{"formula": "KB6", "sg": "Pm-3m", "xc": "r2SCAN meta-GGA", "cohesive energy (Ec) [eV/atom]": 5.49}
{"formula": "OsO(PO4)", "sg": "C2/c", "xc": "r2SCAN meta-GGA", "largest magnetic moment from the spin density integrated over an atomic sphere [Bohr magnetons]": 0.99, "energy difference E_non-AM − EAM between the most stable non-altermagnetic and altermagnetic orders [meV per magnetic atom]": -32}
{"formula": "ScTaIr2Sb2", "sg": "Pmn2_1", "xc": "r2SCAN meta-GGA", "electron mass parallel to the c-axis [m₀]": 0.46, "electron effective mass along the a axis [m₀]": 0.71, "me*[010] [m₀]": 0.97}
{"formula": "Na2PtSe2", "sg": "Cmc2_1", "case": "at 300 K", "xc": "r2SCAN meta-GGA", "cubic anharmonicity of the forces at classical thermal amplitudes as a percentage of the harmonic term": 23, "Γ_4ph as a percentage of Γ_total for heat-carrying phonons": 16, "100 × κC/(κP + κC)": 8}
{"formula": "Hf3ZrO8", "sg": "I-42m", "xc": "r2SCAN meta-GGA", "proportion of the positive part of the thermal expansion coefficient α at 300 K cancelled by phonons with Grüneisen parameter γ < 0, from the r2SCAN functional [%]": 0.00}
{"formula": "Zr10GaSb6", "sg": "P-31m", "xc": "r2SCAN meta-GGA", "reflectance at 450 nm [%]": 45, "reflectance at 550 nm [%]": 49, "reflectance at 633 nm [%]": 52, "reflectance at 650 nm [%]": 52}
{"formula": "Nb6Cr5Ni", "sg": "Immm", "case": "-1.2% uniaxial strain along [001]", "xc": "r2SCAN+SOC", "calculated band gap [eV]": 0.00}
{"formula": "Cs4K2CuSi2O8", "sg": "P4_2/mnm", "xc": "r2SCAN with spin–orbit coupling", "Cu orbital magnetic moment (spin quantization axis along c) [Bohr magnetons]": 0.021, "Cu orbital moment for magnetization along the a axis [Bohr magnetons]": 0.044}
{"formula": "CaMgO2", "sg": "Pmmn", "xc": "r2SCAN meta-GGA", "highest longitudinal-optic (LO) polar mode frequency [cm^-1]": 656}
{"formula": "RbNaFe2I8", "sg": "P-3", "xc": "r2SCAN+U+rVV10", "minimum Fe–I interatomic distance [Å]": 2.55, "minimum Na–I interatomic distance [Å]": 3.14, "minimum Rb–I interatomic distance [Å]": 4.17}
{"formula": "MnTa2Se4", "sg": "C2/m", "xc": "r2SCAN meta-GGA", "Mn-projected mean phonon frequency [cm^-1]": 127, "Ta-projected mean phonon frequency [cm^-1]": 135, "Se-projected mean phonon frequency [cm^-1]": 172}
{"formula": "TlYbS2", "sg": "R-3m", "case": "at 300 K", "xc": "r2SCAN meta-GGA", "median velocity of phonons carrying heat along the best-conducting direction [km/s]": 1.3, "median lifetime of the phonons responsible for heat conduction along the easiest heat-flow direction [ps]": 6.2}
{"formula": "Sr3SnSe4", "sg": "P4/mmm", "case": "negative charge carriers (e⁻)", "xc": "r2SCAN with spin–orbit coupling", "remark": "The undoped crystal's own electrons and holes change the coefficient by 10 μV/K or more up to 10¹⁸ per cm³ at 900 K, and the second set's often at heavier doping and lower temperature too. Those values hang on the gap, and on giving electrons and holes the same relaxation time. r2SCAN usually makes a gap too narrow. HSE06 gives these bands a gap of 0.96 eV", "Seebeck coefficient α for a doping density of 1e+18/cm³ at 900 K [uV/K]": -344, "Seebeck coefficient α for a doping density of 1e+19/cm³ at 900 K [uV/K]": -335, "Seebeck coefficient α for a doping density of 1e+20/cm³ at 900 K [uV/K]": -155}
{"formula": "Na2CeCu2Te4", "sg": "C2/m", "xc": "r2SCAN+rVV10", "bulk modulus K [GPa]": 30}
{"formula": "(101)-oriented Sc2Ge surface", "sg": "P4/nmm", "case": "10.6 Å film", "xc": "r2SCAN meta-GGA", "surface formation energy [J/m^2]": 1.64}
{"formula": "CrSb3C8N8H20F24", "sg": "P1", "xc": "r2SCAN+rVV10", "remark": "the magnetic order is undecided", "max. atomic moment [Bohr magnetons]": 0.84, "saturation magnetization [T]": 0.02, "magnetic energy difference ΔE = E_other − EFM (lowest-energy other order) [meV per magnetic atom]": 0.0}